Simulation summary

* NH4Sn(HPO4)F in Pnma: r2SCAN+rVV10 distance to the next valence band 0.00 eV
* C11H19N3O3 in P1: r2SCAN+rVV10 distance to the next valence band 0.10 eV
* perovskite BiInO3 in Pna21: r2SCAN meta-GGA distance to the next valence band 0.00 eV
* Ba2BiGa11O20 in Cm: r2SCAN meta-GGA distance to the next valence band 0.00 eV
* C4H4O2N2 in P-1: r2SCAN+rVV10 distance to the next valence band 0.15 eV
* C11H16N6O6 in P-1: r2SCAN+rVV10 distance to the next valence band 0.00 eV
* Cs4RbH5 in R-3m: r2SCAN+rVV10 distance to the next valence band 0.10 eV
* Rb4OIBr in Cmcm: r2SCAN+rVV10 distance to the next valence band 0.00 eV
* K6I5Br in C2/m: r2SCAN+rVV10 distance to the next valence band 0.00 eV
* FrI2F in P4/mmm: r2SCAN+rVV10 distance to the next valence band 0.19 eV
* K2NpTa3O12 in R-3m: r2SCAN meta-GGA distance to the next valence band 0.02 eV
* Cs3PrTm2Se6 in C2/m: r2SCAN+rVV10 distance to the next valence band 0.00 eV
* Ga2Ti2O7 in P21/c: r2SCAN meta-GGA distance to the next valence band 0.17 eV
* Sr2Sb2O5 in Pnma: r2SCAN meta-GGA distance to the next valence band 0.00 eV
* Na2UO2(P2O7) in Pna21: r2SCAN meta-GGA distance to the next valence band 0.00 eV
* SrYAl3O7 in Cmm2: r2SCAN meta-GGA distance to the next valence band 0.03 eV
* Li2CeO3 in Cmmm: r2SCAN meta-GGA distance to the next valence band 0.02 eV
* MgS in P63mc: r2SCAN meta-GGA distance to the next valence band 0.00 eV
* Cs2Pt(SeO3)2 in C2/m: r2SCAN meta-GGA distance to the next valence band 0.29 eV
* B2F4 in P21/c: r2SCAN+rVV10 distance to the next valence band 0.00 eV
* Ac2MgH8 in Imm2: r2SCAN meta-GGA distance to the next valence band 0.36 eV
* CuAuAl2Te4 in Pmn21: r2SCAN+rVV10 distance to the next valence band 0.25 eV
* Ca2Nb2O7 in Fd-3m: r2SCAN meta-GGA distance to the next valence band 0.00 eV
* Cs2AgCuBr4 in Fddd: r2SCAN+rVV10 distance to the next valence band 0.00 eV